Computed values

Cs1 Se5 Ti1 U1 [Pmma, orthorhombic] | r²SCAN+rVV10 | saturation magnetic polarisation Js: 0.11 T | Fermi-level spin polarization: 60 %
Ca8 Mg2 Rh1(001) surface [C2/m, monoclinic], 13.4 Å thick film | HSE | calculated VBM–CBM gap: 0.00 eV
CaF2 [Fm-3m], Ca vacancy | HSE | zero-phonon transition energy for electron capture by the q = -1 defect: 7.56 eV | Franck–Condon shift for electron capture at charge -1: 3.59 eV | mean phonon energy ħω for electron capture at q = -1: 52 meV | lower bound to the Huang-Rhys S factor for electron capture at a centre in charge state -1: 68.8 | classical energy barrier to non-radiative electron capture by the defect in charge state -1: 1.10 eV | luminescence peak if a centre of charge -1 captures an electron radiatively: 3.97 eV
In1 Sc1 Y2 [P4/mmm, tetragonal] | r²SCAN | shortest Y–In bond length: 3.36 Å | shortest Y–Sc bond length: 3.36 Å
Ga2 N2 V5 Zr1 [Amm2, orthorhombic] | optPBE-vdW | atomic volume: 12.9 Å³/atom
Cr1 Ga1 Pd14 [P4/mmm, tetragonal] | r²SCAN | mean density of states in a window of roughly ±0.4 eV centred on EF: 1.181 states/eV per atom | DOS spin polarization near EF: 21.76 % | largest local magnetic moment (spin contribution): 3.406 μ_B
Be1 O3 Zn2 [Cmc2_1, orthorhombic] | BSE on r²SCAN | linear dichroism at the O 1s absorption edge: 0.80 Mb | BSE depth of the lowest-energy O K-edge XAS peak below the CBM: -1.9 eV
Sr2Cu3InSn4 [P-4m2] | r²SCAN | strontium electric field gradient (Vzz): 2.64 ×10²¹ V/m² | electric field gradient asymmetry η at the strontium nucleus: 0.51 | Sr NQCC (absolute value): 19.5 MHz | Sr NQR frequency ν_NQR (highest line): 3.17 MHz | indium electric field gradient (Vzz): -6.02 ×10²¹ V/m² | electric field gradient asymmetry η at the indium nucleus: 0.00
double perovskite Ca2AlNbO6 | HSE | atomic volume: 11.0 Å³/atom
SiC(100) [F-43m]/Sr3GeO(010) [Pnma] interface | r²SCAN+rVV10 with HSE06 band edges | valence band step from Sr3GeO to SiC: -1.27 eV | conduction band step from Sr3GeO to SiC: 0.29 eV
Ag1 Cl6 Cs1 Mn1 [P312, trigonal] | r²SCAN+U+rVV10 | convex hull distance ΔE_hull: 109 meV/atom | ρ: 3.00 g/cm^3
single-layer HfS2 on an Os(10-10) electrode | r²SCAN+rVV10 with HSE06 band edges (remark: the sheet didn't stay whole; this method failed a lab check: a barrier's change between two contacts, against spectra) | Ec − EF at the interface: 0.56 eV | EF − Ev at the interface: 1.493 eV